DFT results

| Formula | Symmetry | Functional | Result |
|---|---|---|---|
| CsKCd2Cl4Br2 | No. 139 | rev-vdW-DF2 | volume of the conventional unit cell 610.3 Å³; number of formula units Z 2 |
| GeSbTe3 | No. 160 | rev-vdW-DF2 | volume of the conventional unit cell (hexagonal axes) 450.5 Å³; number of atoms in the cell 15 |